Computed values

- orthorhombic Ag₃InGa₂ (Pmmn): DFT (r2SCAN) E_hull 62 meV/atom, cohesive energy of the solid 2.76 eV atom⁻¹, electronic density of states at the Fermi level N(EF) 0.31 per eV per atom, bare linear specific-heat coefficient γb 4.38 mJ/(mol K²), calculated density 8.77 g/cc
- α-cristobalite GaPO₄: DFT (PBEsol) min. optical phonon freq. at Γ (imag. as negative) 61.11 cm⁻¹, direction-averaged CLTE at room temperature 17.10 10⁻⁶/K, average Grüneisen parameter at room temperature 0.451, constant-pressure heat capacity (Cp) at room temperature 98.64 J/(mol K), entropy (298.15 K) 110.10 J/(mol K) [experimental value: GaPO4 (P3121): standard entropy 105 J/(mol K) (298 K); GaPO4 (alpha-quartz type, P3121): heat capacity 92.4 J/(mol K) (single crystal, 298 K); GaPO4 (high cristobalite, cubic, F-43m): linear thermal expansion coefficient 7.17 10⁻⁶/K (above transition at 605 C, high-temperature XRD)]
- claudetite II (As2O3) (P21/c): r²SCAN+rVV10 vibrational entropy at 50 K 18.0 J/(mol K), vibrational entropy at 100 K 41.5 J/(mol K), vibrational entropy at 200 K 83.5 J/(mol K), vibrational entropy at 298 K 117.5 J/(mol K), vibrational entropy at 600 K 191.5 J/(mol K), vibrational entropy at 1000 K 252.0 J/(mol K) [experimental value: standard entropy 117 J/(mol K) (claudetite, 298.15 K)]
- orthorhombic Ga₂B₄N₃P₃ (C222): DFT (PBEsol) min. optical phonon freq. at Γ (imag. as negative) 119.2 cm⁻¹, direction-averaged CLTE at room temperature 4.630 10⁻⁶/K, average Grüneisen parameter at room temperature 1.028, constant-pressure heat capacity (Cp) at room temperature 190.8 J/(mol K), entropy (298.15 K) 153.7 J/(mol K)
- Co3CuNi4 (P4/mmm): PBEsol+DMFT linear specific heat coefficient γ 145.44 mJ/(mol K²)
- tetragonal TaTiSi (I4/mmm): PBEsol+DMFT linear specific heat coefficient γ 4.917 mJ/(mol K²)
- orthorhombic SrAu₅Ga₂ (Immm): DFT (r2SCAN) E_hull 30 meV/atom, cohesive energy of the solid 3.50 eV atom⁻¹, electronic density of states at the Fermi level N(EF) 0.36 per eV per atom, bare linear specific-heat coefficient γb 6.72 mJ/(mol K²), calculated density 12.33 g/cc, DFT+SOC formation energy -0.428 eV atom⁻¹
- hexagonal ordered W₀.₂₅Mo₀.₇₅Se₂ (P6̄m2): r²SCAN+rVV10 heat capacity at constant volume (50 K) 14.7 J/(mol K), heat capacity at constant volume (100 K) 39.9 J/(mol K), heat capacity at constant volume (200 K) 62.1 J/(mol K), heat capacity at constant volume (298 K) 68.7 J/(mol K), heat capacity at constant volume (600 K) 73.2 J/(mol K), heat capacity at constant volume (1000 K) 74.1 J/(mol K)